Calculated properties

[DFT-r2SCAN] Ca2PtAu in No. 11: closest Pt–Au contact distance = 2.81 angstrom, closest Ca–Pt contact distance = 3.02 angstrom
[DFT-r2SCAN] SrRhGa in No. 62: principal EFG component V_zz at the Sr site = -3.50 ×10²¹ V/m², Sr-site field-gradient asymmetry parameter = 0.57, abs(C_Q) for Sr = 25.8 MHz, maximum strontium nuclear quadrupole resonance (NQR) frequency = 4.19 MHz, principal EFG component V_zz at the Rh site = 5.25 ×10²¹ V/m², Rh-site field-gradient asymmetry parameter = 0.92
[DD-r2SCANH] HfZrO4 in No. 119, at 5 GPa: calculated smallest valence-to-conduction band gap at the same k-point = 7.012 eV
[DFT-HSE06] CaHfS3 in No. 148: density = 4.436 g/cm^3, mean nearest-neighbour distance = 2.567 angstrom, a-axis lattice constant = 6.630 angstrom, c-axis length = 18.57 angstrom, average distance from the Ca site to its 6 nearest neighbors = 2.837 angstrom
[DFT-r2SCAN] ZrCuSiAs in No. 129: total magnetic moment per atom = 0.00 μB/atom
[rMS-RPBEl] MgZnTe2 in No. 115, 2 + 2 superlattice: V/N = 31.9 Å³ per atom
[r2SCAN+rVV10] Hg3Tl2S2 in Cmmm: distance to the convex hull = 96 meV per atom, cohesive energy E_c = 2.03 eV atom⁻¹, density = 8.46 g/cm^3, formation energy with SOC = -0.111 eV atom⁻¹
[r2SCAN+rVV10] AgTlAt2 in I4/mcm: distance to the convex hull = 6 meV per atom, density = 8.70 g/cm^3, formation energy with SOC = -0.254 eV atom⁻¹
[r2SCAN and r2SCAN+rVV10] V2O5 in C2/m: highest polar LO phonon frequency = 1103 1/cm
[HSE06 + spin-orbit coupling] LaBi in Fm-3m: intrinsic electrical conductivity divided by the relaxation time at room temperature = 82 ×10¹⁸ per Ω m s, intrinsic electrical conductivity divided by the relaxation time at 600 K = 83 ×10¹⁸ per Ω m s, intrinsic electrical conductivity divided by the relaxation time at 900 K = 86 ×10¹⁸ per Ω m s
[DFT-r2SCAN] Ba2Rh2Sn in No. 15: single-crystal elastic constant C46 = 1.9 GPa
[DFT-r2SCAN] YCd3 in No. 63: imaginary part of the interband dielectric function at 3 eV = 11, imaginary part of the interband dielectric function at 5 eV = 6.9
[PET-OMat-S (machine-learned potential)] TaPt in No. 129, +1.5% biaxial strain in the (100) plane: minimum optical phonon frequency ω_min at the Γ point (imaginary modes negative) = 98.84 1/cm
[DFT-r2SCAN] Mg4P6N12S in I-43m: Froehlich coupling parameter of the electron polaron = 1.18, e⁻ polaron binding energy = 115 meV, electron-polaron mass m_pol = 0.61 m_e, effective LO phonon energy ħω_LO = 96 meV
[r2SCAN with HSE06 band edges] Zr3GeO8 in No. 121, germanium self-interstitial (remark: further charges may be stable): PL FWHM (300 K, electron capture, initial charge +3) = 0.80 eV
[r2SCAN+D4] W3B2C in No. 63: total magnetic moment per atom = 0.00 μB/atom